Simulation summary

LaCuAs [P6_3/mmc, #194] was studied in r2SCAN+rVV10, where its magnetic moment equals 0.00 μ_B/atom.
Y2PaMoO8 [Cmmm, #65] was studied in r²SCAN, where its magnetic moment equals 0.00 μ_B/atom.
Within r²SCAN, BaZn2MoN4 [Pmn21] is found to have a magnetic moment of 0.00 μ_B/atom.
Within r²SCAN, CuInW2O8 [C2/c] is found to have a magnetic moment of 0.00 μ_B/atom.
Within GGA-PBEsol, Sr2LaMn2O7 [I4mm, #107] (FM state) is found to have a magnetic moment of 0.58 μ_B/atom.
Ta2SiTe4 [P21/c] was studied in r2SCAN+rVV10, where its magnetic moment equals 0.00 μ_B/atom.
CoNi2 [C2/m, #12] was studied in r²SCAN, where its magnetic moment equals 1.11 μ_B/atom.
AgMnBr5 [P1, #1] was studied in r2SCAN+U+rVV10, where its magnetic moment equals 0.00 μ_B/atom.
RhCo7 [P-6m2, #187] (+2.4% biaxial strain parallel to (11-20)) was studied in r²SCAN, where its magnetic moment equals 1.71 μ_B/atom.
Within r²SCAN, Na2AuF6 [P2_1/c, #14] is found to have a magnetic moment of 0.11 μ_B/atom.
Within r2SCAN+rVV10, Ra2US4 [Pbam] is found to have a magnetic moment of 0.29 μ_B/atom.
Within r2SCAN+rVV10, CsLaIn4I8 [I-4] is found to have a magnetic moment of 0.00 μ_B/atom.
NaLiS [P4/nmm] was studied in HSE06+D3, where its magnetic moment equals 0.00 μ_B/atom.
Within r²SCAN, LaTiN2 [P4/nmm] is found to have a magnetic moment of 0.00 μ_B/atom.
Within r²SCAN, Gd3N2S [P-3m1, #164] is found to have a magnetic moment of 1.19 μ_B/atom.
CaFeRuNi3 [P6/mmm] (1 + 1 superlattice) was studied in OFR2, where its magnetic moment equals 0.80 μ_B/atom.
Within r2SCAN+rVV10, Au2RuCl6 [C2/c, #15] is found to have a magnetic moment of 0.21 μ_B/atom.
Within r2SCAN+U, YPu3O8 [R-3m, #166] is found to have a magnetic moment of 0.92 μ_B/atom.
Within r²SCAN, HfNiSi [Pnma] is found to have a magnetic moment of 0.00 μ_B/atom.
Within r²SCAN, Pd5Pt4 [I4/mmm] is found to have a magnetic moment of 0.00 μ_B/atom.
GdYbAgS3 [C2/m, #12] was studied in r²SCAN, where its magnetic moment equals 0.00 μ_B/atom.
Within GGA-PBEsol, LiCuAs [F-43m] is found to have a magnetic moment of 0.00 μ_B/atom.
Within r²SCAN, Fe5Co6Ge [Immm, #71] is found to have a magnetic moment of 2.12 μ_B/atom.
BaOs(PO4)2 [C2/m, #12] was studied in r²SCAN, where its magnetic moment equals 0.00 μ_B/atom.
Within r2SCAN+rVV10, CsLuCdSe3 [Cmcm, #63] is found to have a magnetic moment of 0.00 μ_B/atom.
The (0 0 1) surface of FePt2 [I4_1/amd, #141] (23.0-Å-thick slab) was studied in LDA, where its magnetic moment equals 1.22 μ_B/atom.
CeCuPb [P6_3/mmc, #194] was studied in LDA+U, where its magnetic moment equals 0.29 μ_B/atom.
Y4CoRh3 [P4/mmm] was studied in r²SCAN, where its magnetic moment equals 0.07 μ_B/atom.
Within r2SCAN+rVV10, AgIn3As2Se2 [P-4m2, #115] is found to have a magnetic moment of 0.00 μ_B/atom.
CuMg31Ti7NbN32 [P1, #1] was studied in r2SCANh, where its magnetic moment equals 0.00 μ_B/atom.
Within r²SCAN, LiGaTi2O6 [Cm, #8] is found to have a magnetic moment of 0.00 μ_B/atom.
Within r²SCAN, La2Zr4Ti2N9 [C2/m, #12] is found to have a magnetic moment of 0.00 μ_B/atom.